DFT results

Hf2 O9 Ta2 (space group Pma2)
functional: DFT (r2SCAN)
E_form: -3.39 eV/atom

La4AgAl3 (space group P4/mmm)
functional: DFT (r2SCAN)
E_form: -0.35 eV/atom

Bi2 P1 Pb1 Sb1 Sn1 Zn2 (space group P1), (2+2) SL
functional: PET-OMat-S (machine-learned potential)
E_form: 0.04 eV/atom

Ge1 Na2 O1 Se2 (space group Cmc2_1)
functional: DFT (r2SCAN)
E_form: -1.24 eV/atom

CaRh6Sb3As (space group P-6m2)
functional: DFT (r2SCAN)
E_form: -0.62 eV/atom

C13H12ClNO3S (space group P-1)
functional: r2SCAN+rVV10
E_form: -0.19 eV/atom

Ag1 Au3 O6 (space group P1)
functional: SevenNet-l3i5 (machine-learned potential)
E_form: -0.03 eV/atom

Cd2 Pb4 Se3 Te3 (space group Cm)
functional: hybrid DFT (HSE06)
E_form: -0.50 eV/atom

Y2PtAg (space group Pmc21)
functional: DFT (r2SCAN)
E_form: -0.84 eV/atom

Cu3 Ga1 La3 (space group Cmcm)
functional: DFT (r2SCAN)
E_form: -0.30 eV/atom

Cd2 O1 S1 (space group Cmc2_1)
functional: DFT (r2SCAN)
E_form: -0.94 eV/atom

Au1 Cu2 Zn1 (space group Pmmm)
functional: r2SCAN+rVV10
remark: doubtful: it includes the strain energy of another functional's geometry
E_form: -0.09 eV/atom

Ga1 Ni1 Zn1 (space group P4_2/mmc)
functional: AM05
E_form: -0.25 eV/atom

Ag1 In1 Pt1 Sc1 (space group F-43m)
functional: DFT-LDA
E_form: -0.70 eV/atom

LiSr2AgP2 (space group P-6m2)
functional: DFT (r2SCAN)
E_form: -1.02 eV/atom

Ca1 Li1 O5 Pu1 (space group C2/c)
functional: DFT (r2SCAN)
E_form: -2.65 eV/atom

Co1 Ga1 Hf1 Ru1 (space group F-43m)
functional: DFT (PBEsol)
E_form: -0.56 eV/atom

Ag1 La2 Mg1 (space group Amm2)
functional: MS-PBEl
E_form: -0.14 eV/atom

B4 O8 Pu1 (space group C2/c)
functional: DFT (r2SCAN)
E_form: -2.78 eV/atom

Al1 In2 N2 (space group P2_1), spin polarisation off
functional: DFT (r2SCAN)
E_form: -0.64 eV/atom

tin monoselenide (SnSe) (space group P6_3mc)
functional: TM
E_form: -0.26 eV/atom
lab value: SnSe (Pnma): formation enthalpy -0.477 eV/atom (298 K)

Ce2 Ge3 Ni1 (space group P6/mmm)
functional: DFT (r2SCAN)
E_form: -0.81 eV/atom

Na2 Ni1 O2 Se2 Sr2 (space group I4/mmm)
functional: DFT (r2SCAN)
remark: doubtful
E_form: -1.77 eV/atom

Nb4 O15 Sr5 (space group P-3c1)
functional: RPBE
E_form: -2.76 eV/atom